First-principles data

At the HSE06 level, Rb2Cd3O4 in C2/c shows a theoretical min. direct gap of 2.06 eV and a theoretical band gap with SOC of 2.06 eV.
According to HSE06, AlTe2Br4 in I4/mmm has a theoretical min. direct gap of 1.34 eV and a theoretical band gap with SOC of 1.40 eV.
According to HSE06, Pb3Cu3(PO4)4 in C2/c has a theoretical min. direct gap of 3.67 eV and a theoretical band gap with SOC of 3.61 eV.
According to HSE06, C8H11NO2S in P-1 has a theoretical min. direct gap of 5.15 eV and a theoretical band gap with SOC of 5.04 eV.
According to HSE06, tetragonal NaAlH4 has a theoretical min. direct gap of 5.96 eV and a theoretical band gap with SOC of 5.81 eV.
At the r2SCAN+rVV10 level, K2BaPbBi2 in Pmc21 shows a theoretical min. direct gap of 0.58 eV and a theoretical band gap with SOC of 0.00 eV.
According to HSE06, LiCrSnCl6 in P-31c has a theoretical min. direct gap of 2.37 eV and a theoretical band gap with SOC of 2.34 eV.
At the HSE06 level, K3Sb2(NO3)2F7 in C2/m shows a theoretical min. direct gap of 4.96 eV, a theoretical band gap with SOC of 4.94 eV and a theoretical direct band gap with SOC of 4.96 eV.